compound & symmetry & theory & vibrational entropy at 50 K [J/(mol K)] & vibrational entropy at 100 K [J/(mol K)] & vibrational entropy at 200 K [J/(mol K)] & vibrational entropy at 298 K [J/(mol K)] & vibrational entropy at 600 K [J/(mol K)] & vibrational entropy at 1000 K [J/(mol K)] & expt. \\
\hline
NaHSO$_4$·H$_2$O & #9 & r2SCAN & 17 & 52 & 114 & 164 & 279 & 382 & standard entropy 155 J/(mol K) for NaHSO4(H2O) (298.15 K) \\
Sr$_2$GeSe$_2$S$_2$ & #40 & r2SCAN+rVV10 & 35.0 & 95.9 & 189.0 & 252.0 & 369.6 & 457.8 & - \\
Ga$_2$Mn$_3$Ho$_3$Si & #189 & r2SCAN & 35.1 & 115.2 & 241.2 & 324.9 & 477.9 & 591.3 & - \\
Y2FeC4 & Ibam & r2SCAN & 6.3 & 28.7 & 79.1 & 123.2 & 221.9 & 304.5 & - \\
Ag3SbS4 & Pmn21 & r2SCAN & 73.6 & 146.4 & 252.8 & 324.8 & 459.2 & 560.0 & - \\
F7KNi2Rb2 & I4/mmm & r2SCAN+U & 28 & 103 & 242 & 343 & 541 & 691 & - \\
FeTi$_2$O$_{10}$P$_2$ & #14 & r2SCAN+U & 12 & 52 & 150 & 238 & 442 & 616 & - \\
MoAlSc$_2$O$_6$ & #146 & r2SCAN+U & 4 & 24 & 89 & 153 & 300 & 421 & - \\
GaBa$_2$LiS$_4$ & #11 & r2SCAN+rVV10 & 35.2 & 96.0 & 195.2 & 265.6 & 398.4 & 498.4 & - \\
MgTe$_2$O$_5$ & #60 & r2SCAN & 15.2 & 49.6 & 119.2 & 176.0 & 296.8 & 393.6 & - \\
GdGaGe2O7 & P21/c & r2SCAN & 13 & 53 & 138 & 210 & 370 & 502 & - \\
AgCo2F6 & P-1 & r2SCAN+U & 19.8 & 68.4 & 164.7 & 238.5 & 385.2 & 497.7 & - \\
BaMn$_2$O$_8$ & #70 & r2SCAN & 23 & 65 & 148 & 220 & 380 & 512 & - \\
Ca(BH$_4$)$_2$ (calcium borohydride) & #84 & r2SCAN & 9 & 32 & 80 & 122 & 220 & 318 & - \\
Cr$_2$PtO$_8$ & #12 & r2SCAN+rVV10 & 18 & 55 & 134 & 202 & 355 & 485 & - \\
Ti$_2$CoSr$_3$O$_9$ & #164 & r2SCAN+U & 15 & 72 & 201 & 309 & 540 & 723 & - \\
SrMnP$_2$O$_8$ & #147 & r2SCAN+U & 14 & 52 & 132 & 202 & 362 & 502 & - \\
YO$_2$ & #2 & r2SCAN & 3.6 & 15.3 & 41.4 & 63.3 & 109.2 & 145.8 & - \\
Pt$_2$CoCr & #123 & r2SCAN & 11.6 & 43.6 & 97.6 & 134.4 & 202.0 & 252.4 & - \\
Ti3Zn3C & Fd-3m & r2SCAN & 9.1 & 46.2 & 122.5 & 179.9 & 292.6 & 380.1 & - \\
Tl$_2$BeF$_4$ (thallium fluoroberyllate) & #62 & r2SCAN & 65.1 & 126.7 & 207.2 & 262.5 & 371.7 & 457.8 & - \\
ScYN$_2$ & #166 & r2SCAN & 2.0 & 13.6 & 45.6 & 74.4 & 136.0 & 185.2 & - \\
C$_6$H$_4$KN$_3$O$_3$S & #19 & r2SCAN+rVV10 & 29 & 81 & 171 & 245 & 430 & 607 & - \\
terlinguaite (Hg$_2$OCl) & - & r2SCAN & 32.4 & 70.4 & 122.4 & 157.6 & 224.0 & 274.4 & - \\
Ge3N4 & P31c & r2SCAN & 3.5 & 20.3 & 64.4 & 104.3 & 198.8 & 280.7 & Ge3N4 (phase not stated): standard entropy 167 J/(mol K) (298 K) \\
Ba2CaCuGa2F14 & C2/c & r2SCAN & 46 & 150 & 354 & 514 & 832 & 1082 & - \\
Ga$_2$Sr$_5$F$_{16}$ & #68 & r2SCAN & 60 & 186 & 432 & 621 & 991 & 1276 & - \\
Al$_9$Sr$_5$ & #166 & r2SCAN & 42 & 150 & 335 & 462 & 697 & 874 & - \\
Al$_2$Ag$_2$Te$_3$Se & #5 & r2SCAN+rVV10 & 66.4 & 144.0 & 252.8 & 325.6 & 460.8 & 561.6 & - \\
Y$_4$Te$_2$SeS$_4$ & #12 & r2SCAN+rVV10 & 48 & 138 & 283 & 382 & 566 & 705 & - \\
SnLa$_2$O$_5$ & #62 & r2SCAN & 19.2 & 56.8 & 132.0 & 192.8 & 317.6 & 416.0 & - \\
Co$_3$LaO$_6$ & #12 & r2SCAN+U & 9 & 31 & 90 & 150 & 293 & 413 & - \\